RbPbHgBr₅ in C2/c, monoclinic | r2SCAN+rVV10 | E_above_hull: 61 meV/atom | cohesive energy: 2.57 eV atom⁻¹ | density ρ: 4.96 g/cc | E_form (SOC): -1.028 eV atom⁻¹
UO₂Cl in Cmcm, orthorhombic | r2SCAN+rVV10 | E_above_hull: 0.0 meV/atom | cohesive energy: 6.35 eV atom⁻¹ | density ρ: 6.64 g/cc | E_form (SOC): -3.132 eV atom⁻¹ [experiment: UO2Cl (phase not stated): formation enthalpy = -1171.1 kJ/mol (298.15 K)]
Fe(SeO₃)F in P2₁/c, monoclinic | r2SCAN+U | E_above_hull: 0.0 meV/atom | density ρ: 4.32 g/cc
Rb3Pm2AcSe6 in C2/m | r2SCAN+rVV10 (remark: 4f levels left out) | E_above_hull: 6 meV/atom | density ρ: 5.21 g/cc | E_form (SOC): -2.036 eV atom⁻¹
SrNp(PO₄)₂ in Cmce, orthorhombic | r2SCAN+U | E_above_hull: 0.0 meV/atom | density ρ: 5.44 g/cc
HfFeGe in P6̄2m, hexagonal | r²SCAN | E_above_hull: 21 meV/atom | cohesive energy: 5.51 eV atom⁻¹ | density ρ: 10.91 g/cc | E_form (SOC): -0.538 eV atom⁻¹
NaPbErCl₆ in P3̄1c, trigonal | r2SCAN+rVV10 (remark: 4f levels left out) | E_above_hull: 21 meV/atom | density ρ: 4.05 g/cc | E_form (SOC): -2.114 eV atom⁻¹
C₁₄H₁₄F₆N₂O₆S₂ in P1̄, triclinic | r2SCAN+rVV10 | E_above_hull: 247 meV/atom | cohesive energy: 4.72 eV atom⁻¹ | density ρ: 1.81 g/cc
C16H19CrS2 in P-1 | r2SCAN+rVV10 | E_above_hull: 120 meV/atom | cohesive energy: 4.79 eV atom⁻¹ | density ρ: 1.51 g/cc
CuRuO₃F in P1̄, triclinic | r2SCAN+U | E_above_hull: 81 meV/atom | density ρ: 5.48 g/cc
C₁₅H₁₁Br₂CuN₂O in P1̄, triclinic | r2SCAN+rVV10 | E_above_hull: 272 meV/atom | cohesive energy: 5.09 eV atom⁻¹ | density ρ: 2.14 g/cc
PbNb(PO4)2 in C2/m | r²SCAN | E_above_hull: 36 meV/atom | cohesive energy: 5.61 eV atom⁻¹ | density ρ: 4.88 g/cc | E_form (SOC): -2.347 eV atom⁻¹
Sr₂CrCl₆ in P2₁/c, monoclinic | r2SCAN+U+rVV10 | E_above_hull: 1 meV/atom | density ρ: 3.26 g/cc
Na2PuSbSe4 in P2/m | r2SCAN+rVV10 | E_above_hull: 14 meV/atom | cohesive energy: 3.69 eV atom⁻¹ | density ρ: 5.82 g/cc
KLiI2 in Cmcm | r2SCAN+rVV10 | E_above_hull: 13 meV/atom | cohesive energy: 2.88 eV atom⁻¹ | density ρ: 3.41 g/cc | E_form (SOC): -1.502 eV atom⁻¹
Mn₃FeCr₂(PO₄)₆ in P1, triclinic | r2SCAN+U | E_above_hull: 77 meV/atom | density ρ: 3.53 g/cc
tetragonal La2CoO4 in I4/mmm | r2SCAN+U | E_above_hull: 26 meV/atom | density ρ: 6.94 g/cc
MgHgO2 in R-3m | r²SCAN | E_above_hull: 0.0 meV/atom | cohesive energy: 3.65 eV atom⁻¹ | density ρ: 8.00 g/cc | E_form (SOC): -1.705 eV atom⁻¹
CrVWO₆ in P3̄1c, trigonal | r2SCAN+U | E_above_hull: 66 meV/atom | density ρ: 6.74 g/cc
Bi₂MgO₄ in C2/m, monoclinic | r²SCAN | E_above_hull: 49 meV/atom | cohesive energy: 4.24 eV atom⁻¹ | density ρ: 7.99 g/cc | E_form (SOC): -1.600 eV atom⁻¹
Sr₃Mn₂ZrO₉ in P3̄m1, trigonal | r2SCAN+U | E_above_hull: 13 meV/atom | density ρ: 5.64 g/cc
YAlSe₃ in Cm, monoclinic | r2SCAN+rVV10 | E_above_hull: 52 meV/atom | cohesive energy: 4.78 eV atom⁻¹ | density ρ: 4.24 g/cc
Li₄AlNbO₆ in C2, monoclinic | r²SCAN | E_above_hull: 33 meV/atom | cohesive energy: 5.49 eV atom⁻¹ | density ρ: 3.82 g/cc
Na₂NiInF₇ in Pnma, orthorhombic | r2SCAN+U | E_above_hull: 0.0 meV/atom | density ρ: 4.19 g/cc
C₆H₄Br₂O in P2₁/c, monoclinic | r2SCAN+rVV10 | E_above_hull: 237 meV/atom | cohesive energy: 4.85 eV atom⁻¹ | density ρ: 2.50 g/cc
BaPb₂BrF₅ in P4/nmm, tetragonal | r²SCAN | E_above_hull: 0.0 meV/atom | cohesive energy: 4.39 eV atom⁻¹ | density ρ: 6.99 g/cc | E_form (SOC): -2.820 eV atom⁻¹
K₂USi₆O₁₅ in C2/c, monoclinic | r2SCAN+U | E_above_hull: 0.0 meV/atom | density ρ: 3.53 g/cc
CeBi₃S₆ in P2₁/m, monoclinic | r2SCAN+rVV10 | E_above_hull: 5 meV/atom | cohesive energy: 3.99 eV atom⁻¹ | density ρ: 6.19 g/cc | E_form (SOC): -0.844 eV atom⁻¹
C₁₄H₁₂Fe₂N₂O₆ in P2₁/c, monoclinic | r2SCAN+rVV10 | E_above_hull: 323 meV/atom | cohesive energy: 5.06 eV atom⁻¹ | density ρ: 1.77 g/cc
MgPuO₄ in P2₁/c, monoclinic | r2SCAN+U | E_above_hull: 85 meV/atom | density ρ: 7.15 g/cc
Cs₂TlCuF₆ in I4/mmm, tetragonal | r2SCAN+U | E_above_hull: 56 meV/atom | density ρ: 6.08 g/cc | E_form (SOC): -2.349 eV atom⁻¹
Cr₃O₈ in C2/m, monoclinic | r2SCAN+U+rVV10 | E_above_hull: 99 meV/atom | density ρ: 3.45 g/cc